Calculated properties

CoFe2As2P4 in P-1, wavelength: 248 by HSE06 -> 248 nm refractive index calculated with the HSE06 hybrid functional 3.43, HSE06 birefringence at 248 nm 0.544